First-principles data

Compound & Symmetry & Method & Result \\
\hline
yttrium borate & R$\bar{3}$c & SevenNet-l3i5 (machine-learned potential) & unit cell volume (hexagonal axes, 30 atoms) 366.3 Å³ \\
C$_{2}$MnN$_{2}$ & P4$_{2}$nm & r2SCAN meta-GGA & volume of the conventional unit cell 225.0 Å³; number of formula units Z 2; volume per atom 22.50 Å³ \\
Ba$_{6}$Ca$_{2}$SrZn$_{3}$ & Cmm2 & HSE06 hybrid DFT & unit cell volume 1103 Å³; number of formula units Z 2; volume per atom 45.97 Å³ \\
Br$_{4}$CaK$_{2}$ & C2/m & DFT (PBEsol) & cell volume V (Z = 2) 457.2 Å³ \\
CuBr & Fm-3m & GFN1-xTB (tight binding) & conventional cell volume 159.3 Å³; number of formula units Z 4 \\
GaNi$_{3}$Si$_{5}$ & P3m1 & r2SCAN meta-GGA & unit cell volume (Z = 1) 118.4 Å³; volume per atom 13.16 Å³ \\
C$_{6}$Nb$_{3}$Si$_{2}$Ti & P3m1 & DFT (PBE) & unit cell volume 154.1 Å³; number of atoms in the cell 12 \\
tetragonal Sr$_{2}$CaAsBr$_{3}$ & P4/mmm & DFT (PBEsol) & unit cell volume 225.0 Å³; number of formula units Z 1; volume per atom 32.15 Å³ \\
BI$_{3}$Li$_{4}$O$_{2}$ & C2 & DFT (PBE) & unit cell volume (40 atoms) 1007 Å³; volume per atom 25.17 Å³ \\
Ca3Pd2Zn9 & Immm & r2SCAN meta-GGA & unit cell volume (28 atoms) 502.9 Å³ \\
CaK$_{3}$O$_{9}$Pu$_{2}$ & Cm & r2SCAN+U & unit cell volume (Z = 2) 463.5 Å³ \\
AsAu$_{2}$CuTe$_{4}$ & I$\bar{4}$2m & r2SCAN+rVV10 & unit cell volume (16 atoms) 461.1 Å³ \\